First-principles data

According to r2SCAN+rVV10, Ra$_2$OBrF (space group P3m1) has an E_above_hull of 23 meV per atom, a cohesive energy of the solid of 4.77 eV atom⁻¹, a calculated density of 6.62 g/cc and an energy of formation including the spin-orbit interaction of -3.060 eV atom⁻¹.
According to DFT-r2SCAN, RhRb$_4$O$_4$ (space group I4/m) has an E_above_hull of 0.0 meV per atom, a cohesive energy of the solid of 3.47 eV atom⁻¹ and a calculated density of 3.98 g/cc.
According to r2SCAN+rVV10, Fr$_2$SeBr$_4$Cl$_2$ (space group I4/mmm) has an E_above_hull of 3 meV per atom, a calculated density of 5.00 g/cc and an energy of formation including the spin-orbit interaction of -1.188 eV atom⁻¹.
According to r2SCAN+rVV10, C14H16F2N2O3 (space group P-1) has an E_above_hull of 259 meV per atom, a cohesive energy of the solid of 4.80 eV atom⁻¹ and a calculated density of 1.52 g/cc.
At the r2SCAN+rVV10 level, K2ZnGeBr6 (space group R3) shows an E_above_hull of 60 meV per atom, a cohesive energy of the solid of 2.88 eV atom⁻¹ and a calculated density of 3.43 g/cc.
According to r2SCAN+rVV10, Sr$_2$Cs$_3$Br$_2$Cl$_5$ (space group I4/mmm) has an E_above_hull of 34 meV per atom, a cohesive energy of the solid of 3.83 eV atom⁻¹ and a calculated density of 3.31 g/cc.
Experiment gives NaH2AsO4(H2O) (phase not stated) a density of 2.535 g/cm³ (given as specific gravity). According to r2SCAN+rVV10, NaH$_2$AsO$_4$·H$_2$O (space group P2$_1$/m) has an E_above_hull of 0.0 meV per atom, a cohesive energy of the solid of 3.88 eV atom⁻¹ and a calculated density of 2.74 g/cc.
According to r2SCAN+U, WNb$_2$MnLi$_4$O$_{12}$ (space group P1) has an E_above_hull of 43 meV per atom and a calculated density of 5.32 g/cc.